Simulation summary

At the r2SCAN level, Cr1 Ni1 P1 in P-62m shows an absorption cross section per particle volume (C_abs/V) for a small sphere immersed in water, 400 to 700 nm of 14 μm²/μm³ and an absorption cross section per particle volume (C_abs/V) for a small sphere immersed in water, 700 to 1350 nm of 4.6 μm²/μm³. According to r2SCAN, Al1 O1 Sc3 in P63/mmc has an absorption cross section per particle volume (C_abs/V) for a small sphere immersed in water, 400 to 700 nm of 19 μm²/μm³ and an absorption cross section per particle volume (C_abs/V) for a small sphere immersed in water, 700 to 1350 nm of 6.4 μm²/μm³. According to r2SCAN+rVV10, La1 Sb1 Y1 in P4/nmm has an absorption cross section per particle volume (C_abs/V) for a small sphere immersed in water, 400 to 700 nm of 14 μm²/μm³ and an absorption cross section per particle volume (C_abs/V) for a small sphere immersed in water, 700 to 1350 nm of 7.7 μm²/μm³. According to r2SCAN, Y4Rh7Sn6 in Im-3m has an absorption cross section per particle volume (C_abs/V) for a small sphere immersed in water, 400 to 700 nm of 15 μm²/μm³ and an absorption cross section per particle volume (C_abs/V) for a small sphere immersed in water, 700 to 1350 nm of 4.2 μm²/μm³. According to r2SCAN, Cu5 In1 Pd6 in Cmmm has an absorption cross section per particle volume (C_abs/V) for a small sphere immersed in water, 400 to 700 nm of 20 μm²/μm³ and an absorption cross section per particle volume (C_abs/V) for a small sphere immersed in water, 700 to 1350 nm of 4.5 μm²/μm³. According to r2SCAN, Ag1 Al1 Cu1 in I4mm has an absorption cross section per particle volume (C_abs/V) for a small sphere immersed in water, 400 to 700 nm of 18 μm²/μm³ and an absorption cross section per particle volume (C_abs/V) for a small sphere immersed in water, 700 to 1350 nm of 3.2 μm²/μm³. According to r2SCAN, Ag1 Au1 Zn4 in F-43m has an absorption cross section per particle volume (C_abs/V) for a small sphere immersed in water, 400 to 700 nm of 8.7 μm²/μm³ and an absorption cross section per particle volume (C_abs/V) for a small sphere immersed in water, 700 to 1350 nm of 3.8 μm²/μm³. At the r2SCAN level, Hf1 Mg2 Pd2 in Cmmm shows an absorption cross section per particle volume (C_abs/V) for a small sphere immersed in water, 400 to 700 nm of 27 μm²/μm³ and an absorption cross section per particle volume (C_abs/V) for a small sphere immersed in water, 700 to 1350 nm of 5.1 μm²/μm³. According to r2SCAN+rVV10, Fr5 N3 Pt3 in P-62m has an absorption cross section per particle volume (C_abs/V) for a small sphere immersed in water, 400 to 700 nm of 27 μm²/μm³ and an absorption cross section per particle volume (C_abs/V) for a small sphere immersed in water, 700 to 1350 nm of 2.7 μm²/μm³. At the r2SCAN level, Fe1 S4 Yb2 in Fd-3m shows an absorption cross section per particle volume (C_abs/V) for a small sphere immersed in water, 400 to 700 nm of 9.1 μm²/μm³ and an absorption cross section per particle volume (C_abs/V) for a small sphere immersed in water, 700 to 1350 nm of 4.9 μm²/μm³. According to r2SCAN, Ag9 Al2 La3 in Immm has an absorption cross section per particle volume (C_abs/V) for a small sphere immersed in water, 400 to 700 nm of 28 μm²/μm³ and an absorption cross section per particle volume (C_abs/V) for a small sphere immersed in water, 700 to 1350 nm of 4.4 μm²/μm³. At the r2SCAN level, B2 Cr1 Ta2 in P4/mbm shows an absorption cross section per particle volume (C_abs/V) for a small sphere immersed in water, 400 to 700 nm of 11 μm²/μm³ and an absorption cross section per particle volume (C_abs/V) for a small sphere immersed in water, 700 to 1350 nm of 3.7 μm²/μm³.